Simulation summary

PBE+U predicts that Gd$_3$MoC$_7$ (Cmcm) (remark: another spin order may be lower) has a net moment per formula unit of 21.96 μB. r2SCAN+rVV10 gives KLiNpTe$_3$ (P2$_1$/m) a net magnetic moment of 0.00 μB per formula unit. rev-vdW-DF2 predicts that CuSn$_3$O$_4$ (P4/mmm) has a magnetic moment of 0.37 μB/formula unit. r2SCAN meta-GGA gives Cu$_2$RuWO$_6$ (P$\bar{1}$) a net magnetic moment of 0.00 μB/formula unit. r2SCAN meta-GGA predicts that ReRh$_2$Ir (I4/mmm) has a net moment of 0.00 μB per formula unit. r2SCAN+rVV10 predicts that Ti$_2$NCl$_2$ (P$\bar{3}$m1) has a net moment of 0.00 μB/formula unit. r2SCAN meta-GGA predicts that Ti$_3$NbC (C2/m) has a magnetic moment of 0.00 μB/formula unit. HSE06 hybrid DFT gives NdPaC2 (I41/amd) (remark: 4f moments left out) a magnetic moment of 0.00 μB per formula unit.